First-principles data

DFT-r2SCAN predicts that KAlP₄O₁₂ (C2/m, monoclinic) (for T = 600 K) has a b-direction phonon thermal conductivity kph of 1.1 W/(m K).

DFT-r2SCAN predicts that CdO (P3m1, trigonal) (for T = 300 K) has a phononic part of the thermal conductivity for heat flow along the crystallographic a axis of 9.5 W/(m K), a b-direction phonon thermal conductivity kph of 9.5 W/(m K) and a κph ∥ c of 8.1 W/(m K).

DFT-r2SCAN predicts that TbWB₄ (Pbam, orthorhombic) (for T = 300 K) has a lattice thermal conductivity (kL) of 41 W/(m K), a κ_lat without phonon-isotope scattering of 43 W/(m K), a polycrystalline lattice thermal conductivity (100 nm grain size) of 13 W/(m K), a thermal diffusivity due to phonons of 16 mm²/s, a volumetric heat capacity at constant volume of 2.57 MJ/(m³ K) and a heat-capacity-weighted mean anharmonic linewidth relative to frequency (%) of 0.35.

DFT-r2SCAN predicts that MnTiVSe₄ (Cm, monoclinic) (for T = 600 K) has a lattice thermal conductivity (kL) of 1.5 W/(m K), a κ_lat without phonon-isotope scattering of 1.5 W/(m K), a polycrystalline lattice thermal conductivity (100 nm grain size) of 1.3 W/(m K), a thermal diffusivity due to phonons of 0.77 mm²/s, a volumetric heat capacity at constant volume of 2.00 MJ/(m³ K) and a heat-capacity-weighted mean anharmonic linewidth relative to frequency (%) of 4.0.